Calculated properties

According to r2SCAN, MnPdSb4 (space group #10) has a volume of the conventional unit cell of 144.5 Å³ and a number of formula units Z of 1.
According to r2SCAN, MoBeB (space group #63) has a volume of the conventional unit cell of 121.9 Å³ and a number of atoms in the cell of 12.
At the r2SCAN+rVV10 level, Na17CaMg18RhBi17 (space group #99) shows a unit cell volume (Z = 1) of 1511 Å³.
According to r2SCAN+rVV10, AlSn3Sb3 (space group #156) has a unit cell volume (77 atoms) of 2280 Å³.
At the r2SCAN level, MgCdS2 (space group #156) shows a conventional cell volume of 96.05 Å³, a number of formula units Z of 1 and a volume per atom of 24.01 Å³.
According to r2SCAN+rVV10, Ca2SbBr (space group #166) has a conventional cell volume (hexagonal axes, 12 atoms) of 376.2 Å³ and a volume per atom of 31.35 Å³.
According to r2SCAN, Rb3CuF5 (space group #127) has a volume of the conventional unit cell (18 atoms) of 342.7 Å³.
According to r2SCAN, Sc6GeTe5 (space group #12) has a unit cell volume of 598.3 Å³ and a number of formula units Z of 2.
At the r2SCAN level, YScZn (space group #62) shows a unit cell volume (12 atoms) of 276.6 Å³.
According to r2SCAN, RbCsI2O6 (space group #6) has a unit cell volume (10 atoms) of 196.8 Å³.
At the r2SCAN level, Co2Be2Si (space group #139) shows a cell volume of 91.00 Å³ and a number of formula units Z of 2.
At the PBE level, hafnium germanate (space group #65) shows a conventional cell volume (Z = 2) of 135.9 Å³.
At the r2SCAN level, AgZn2AlSe4 (space group I-42m) shows a cell volume V (16 atoms) of 378.6 Å³ and a volume per atom of 23.66 Å³.
At the r2SCAN+rVV10 level, Ba2Ca(O2)3 (space group #15) shows a cell volume V (36 atoms) of 539.6 Å³.
At the r2SCAN level, NaIrSi3 (space group #107) shows a volume of the unit cell of 166.4 Å³ and a number of formula units Z of 2.
According to PET-OMAD-S (machine-learned potential), MgGa2 (space group #189) has a cell volume V of 110.4 Å³ and a number of atoms in the cell of 6.
According to PET-MAD-S 1.6 (machine-learned potential), InAlN2 (space group #156) has a volume of the conventional unit cell of 51.48 Å³ and a number of formula units Z of 1.
At the PBE level, Fe2P-type dinickel phosphide shows a unit cell volume (Z = 3) of 100.8 Å³ and a volume per atom of 11.20 Å³.
According to PBEsol, hexagonal-diamond germanium (space group #194) has a cell volume V (4 atoms) of 91.76 Å³ and a volume per atom of 22.94 Å³.
According to PBEsol, CoPt7 (space group I4/mmm) has a volume of the unit cell of 233.0 Å³ and a number of atoms in the cell of 16.
According to SevenNet-0 (machine-learned potential), NaLiSb2F12 (space group #166) has a unit cell volume (hexagonal axes) of 827.5 Å³ and a number of formula units Z of 3.
At the HSE06 level, CsRbP2S6 (space group #44) shows a unit cell volume of 634.2 Å³, a number of formula units Z of 2 and a volume per atom of 31.71 Å³.
According to r2SCAN, YHfZr7Al3 (space group #11) has a cell volume (Z = 2) of 516.7 Å³ and a volume per atom of 21.53 Å³.
According to r2SCAN, tetragonal perovskite strontium stannate has a cell volume V of 264.9 Å³ and a number of atoms in the cell of 20.
At the r2SCAN+SOC level, AlB2-type calcium disilicide shows a volume of the conventional unit cell (Z = 1) of 60.95 Å³.
At the HSE06 level, Nb2NiAl3 (space group #166) shows a unit cell volume (hexagonal axes, 18 atoms) of 265.2 Å³.
At the HSE06 level, CdGaSbSe (space group #160) shows a cell volume V (hexagonal axes, 12 atoms) of 347.4 Å³.
According to PBE+D3(BJ), SbTaAs2F2 (space group P-6m2) has a cell volume V of 105.4 Å³ and a number of formula units Z of 1.
According to PBEsol, Au2TiCO (space group #38) has a cell volume (20 atoms) of 299.8 Å³.
According to MACE-MPA-0 (machine-learned potential), Co2CrGaO6 (space group R3) has a volume of the conventional unit cell (hexagonal axes, 30 atoms) of 290.3 Å³ and a volume per atom of 9.678 Å³.
According to r2SCAN, zircon-type yttrium orthovanadate has a conventional cell volume (24 atoms) of 319.4 Å³ and a volume per atom of 13.31 Å³.
At the PBEsol level, SmBi2O4Br (space group #123) shows a volume of the conventional unit cell (Z = 1) of 138.7 Å³ and a volume per atom of 17.34 Å³.